DFT results

| formula | symmetry | theory | remark | result |
|---|---|---|---|---|
| CdInSbS | R3m, rhombohedral | HSE06 + SOC | - | undoped Seebeck coefficient (300 K) 7 μV/K; undoped Seebeck coefficient (600 K) 9 μV/K; undoped Seebeck coefficient (900 K) -2 μV/K |
| chalcopyrite AgGaSe₂ | I-42d, tetragonal | HSE06 + SOC | - | undoped Seebeck coefficient (900 K) -564 μV/K |
| Ba₃V₂Se₈ | R-3m, rhombohedral | HSE06 + SOC | - | undoped Seebeck coefficient (900 K) 676 μV/K |
| ZrTe₃ | P2₁/m, monoclinic | r2SCAN + SOC | The undoped crystal's own electrons and holes change the coefficient by 10 μV/K or more up to 10²¹ per cm³ at 300 K, up to 10²¹ at 600 K and up to 10²¹ at 900 K, and the second set's often at heavier doping and lower temperature too. Those values, of which some even have their sign reversed, hang on the overlap, and on giving electrons and holes the same relaxation time. r2SCAN can close a real gap. HSE06 gives these bands no gap | undoped Seebeck coefficient (third, 300 K) -11 μV/K; undoped Seebeck coefficient (third, 600 K) -10 μV/K |
| HgZnTe₂ | I-42d, tetragonal | HSE06 + SOC | - | undoped Seebeck coefficient (600 K) -468 μV/K; undoped Seebeck coefficient (900 K) -303 μV/K |
| In₂AsP | I-42d, tetragonal | r2SCAN + SOC | The undoped crystal's own electrons and holes change the coefficient by 10 μV/K or more up to 10¹⁸ per cm³ at 600 K and up to 10¹⁹ at 900 K, and the second set's often at heavier doping and lower temperature too. Those values hang on the gap, and on giving electrons and holes the same relaxation time. r2SCAN usually makes a gap too narrow. HSE06 gives these bands a gap of 0.88 eV | undoped Seebeck coefficient (300 K) -745 μV/K; undoped Seebeck coefficient (600 K) -354 μV/K; undoped Seebeck coefficient (900 K) -220 μV/K |
| Sr₂MgBiP | Cmc2₁, orthorhombic | r2SCAN + SOC | The undoped crystal's own electrons and holes change the coefficient by 10 μV/K or more up to 10¹⁸ per cm³ at 900 K, and the second set's often at heavier doping and lower temperature too. Those values hang on the gap, and on giving electrons and holes the same relaxation time. r2SCAN usually makes a gap too narrow. HSE06 gives these bands a gap of 0.95 eV | undoped Seebeck coefficient (a, 600 K) -103 μV/K; undoped Seebeck coefficient (a, 900 K) -130 μV/K; undoped Seebeck coefficient (b, 600 K) 189 μV/K; undoped Seebeck coefficient (b, 900 K) 131 μV/K; undoped Seebeck coefficient (c, 600 K) 39 μV/K |
| WMoTe₄ | Cmm2, orthorhombic | HSE06 + SOC | - | undoped Seebeck coefficient (a, 600 K) 15 μV/K; undoped Seebeck coefficient (a, 900 K) -21 μV/K; undoped Seebeck coefficient (b, 600 K) -960 μV/K; undoped Seebeck coefficient (b, 900 K) -647 μV/K; undoped Seebeck coefficient (c, 600 K) 31 μV/K; undoped Seebeck coefficient (c, 900 K) -1 μV/K |